Calculated properties

[vdW-DF-C09] WHf2SiO8 (space group Pm): conventional cell volume = 132.5 Å³, number of atoms in the cell = 12
[AM05] calcite-type MgCO3: conventional cell volume (hexagonal axes, 30 atoms) = 283.5 Å³
[r²SCAN] LiNdS2 (space group Cm): conventional cell volume = 549.1 Å³, number of formula units Z = 6
[PBEsol] NbRuC (space group P3m1): conventional cell volume (Z = 1) = 37.85 Å³
[PBEsol] CoCuAl4 (space group P4/mmm): conventional cell volume (6 atoms) = 90.87 Å³
[r²SCAN] TaPt2 (space group Immm): conventional cell volume = 94.74 Å³, number of atoms in the cell = 6
[r²SCAN] NaLaRhH5 (space group P4/nmm): conventional cell volume (16 atoms) = 204.2 Å³
[r²SCAN] NaP5 (space group Pnma): conventional cell volume = 506.2 Å³, number of formula units Z = 4
[PBEsol] PtVSi (space group F-43m): conventional cell volume (Z = 4) = 183.3 Å³
[EAM (force field)] NiW8 (space group I4/mmm): conventional cell volume = 279.6 Å³, number of formula units Z = 2, volume per atom = 15.53 Å³
[r²SCAN] Ga3As2Bi (space group I-4m2): conventional cell volume (Z = 2) = 307.3 Å³
[PBE] ScAlN2 (space group P3m1): conventional cell volume = 50.19 Å³, number of formula units Z = 1
[LDA] Ga2SbBr (space group P-6m2): conventional cell volume = 223.7 Å³, number of atoms in the cell = 8
[SevenNet-0 (machine-learned potential)] Na2PO8Cl (space group P3): conventional cell volume = 293.6 Å³, number of formula units Z = 1, volume per atom = 24.46 Å³
[SevenNet-l3i5 (machine-learned potential)] ScPb2TaO6 (space group Amm2): conventional cell volume = 284.4 Å³, number of atoms in the cell = 20, volume per atom = 14.22 Å³
[PBEsol] HfCoZn (space group Cmcm): conventional cell volume = 174.9 Å³, number of atoms in the cell = 12
[PBE+D3(BJ)] ZrSnTe4 (space group P2/m): conventional cell volume = 181.6 Å³, number of atoms in the cell = 6, volume per atom = 30.26 Å³
[r²SCAN] LaRhGe (space group P2_13): conventional cell volume = 272.6 Å³, number of atoms in the cell = 12
[MACE-MPA-0 (machine-learned potential)] Rh2CuAl (space group Pmm2): conventional cell volume = 54.35 Å³, number of atoms in the cell = 4
[PBEsol] Sc2YAlN4 (space group Cm): conventional cell volume = 182.2 Å³, number of formula units Z = 2
[r2SCAN+rVV10] InGaSe (space group C2/m): conventional cell volume (Z = 4) = 315.6 Å³
[mBEEF] YLuGe2O7 (space group C2): conventional cell volume = 304.6 Å³, number of atoms in the cell = 22
[PBE] TlPbI3 (space group Cmcm): conventional cell volume = 871.4 Å³, number of atoms in the cell = 20, volume per atom = 43.57 Å³
[PET-MAD-S 1.6+D3(BJ) (machine-learned potential)] 4H-SnS2 (space group P6_3mc): conventional cell volume (6 atoms) = 137.7 Å³, volume per atom = 22.96 Å³